Calculated properties

DFT (r2SCAN) run on K₇LiPb₈O₁₂ [R3, #146] finished: total magnetic moment = 0.00 μB per formula unit
r²SCAN+rVV10 run on KCuTe2 [P4/nmm] finished: magnetic moment = 0.00 μB/formula unit
hybrid DFT (HSE06) run on Rh₂Ni [Pmmn, #59] (remark: another spin order may be lower) finished: total spin moment = 1.93 μB per formula unit
DFT (r2SCAN) run on CsTe₂O₆ [R3̄m, #166] finished: net moment = 0.00 μB/formula unit
DFT (r2SCAN) run on Tl₂NpF₆ [Cmcm, #63] finished: magnetic moment per formula unit = 0.00 μB
DFT (r2SCAN) run on AgUS₃ [R3c, #161] finished: total magnetic moment = 0.00 μB per formula unit
DFT (r2SCAN) run on Fe₂SBr₂ [C2, #5] finished: total magnetic moment = 0.00 μB/formula unit
DFT-PBE run on Zr₂FeCo₃ [R3̄m, #166] finished: magnetic moment = 2.97 μB/formula unit
DFT (LDA) run on lithium orthoniobate (Li₃NbO₄) [P6₃/mmc, #194] finished: magnetic moment = 0.00 μB/formula unit
r²SCAN+rVV10 run on Na₂Ni₂Pd₃S₆ [Immm, #71] finished: total spin moment = 0.00 μB/formula unit
AM05 run on FePd₂Ni [P2/m, #10] (remark: another spin order may be lower) finished: magnetic moment per formula unit = 4.39 μB
hybrid DFT (HSE06) run on LiGaAlO₂N [Cmc2₁, #36] finished: net magnetic moment = 0.00 μB per formula unit
hybrid DFT (HSE06) run on UIr2Si2 [I4/mmm] finished: net moment per formula unit = 0.00 μB
DFT (r2SCAN) run on SrNb₂O₅ [Amm2, #38] finished: magnetic moment = 0.00 μB/formula unit
DFT (r2SCAN) run on CuNbO₃ [C2/m, #12] finished: net moment per formula unit = 0.00 μB
DFT-PBE run on ScFe₃Co₈Ga₄ [R3̄m, #166] finished: net magnetic moment = 15.12 μB per formula unit